DFT results

| Formula | Symmetry | System | Method | Remark | E$_{form}$ [eV per atom] |
|---|---|---|---|---|---|
| K$_3$ErY$_2$O$_6$ | C2/m, no. 12 | - | DFT (r2SCAN) | - | -3.04 |
| Li2MgH4 | I4/mmm | - | hybrid DFT (HSE06) | - | -0.21 |
| Ta4SnGeC2 | P-6m2 | - | DFT (r2SCAN) | - | -0.45 |
| Zn$_3$MgS$_4$ | Cmmm, no. 65 | - | DFT-PBEsol | - | -0.77 |
| HfNbRuN$_3$ | P312, no. 149 | - | DFT (r2SCAN) | - | -0.84 |
| V2Fe3Ni3 | Pmmm | - | DFT-PBEsol | doubtful | -0.19 |
| Pd2PtGa | Fmmm | - | DFT (r2SCAN) | - | -0.49 |
| La$_4$PdZn | P4/mcc, no. 124 | - | DFT (r2SCAN) | - | -0.35 |
| Na2CdMoF8 | C2/m | - | r2SCAN+U | - | -2.77 |
| Ag2InAlS2Se2 | C2 | - | PBEsol+D3 | doubtful: it includes the strain energy of another functional's geometry | -0.54 |
| TaCrIr6 | P4/mmm | - | revTPSS | doubtful: it includes the strain energy of another functional's geometry | -0.41 |
| Sb$_{1.8}$As$_{0.2}$Te$_3$ | R-3m, no. 166 | chemically disordered alloy | r2SCAN+rVV10 | - | -0.12 |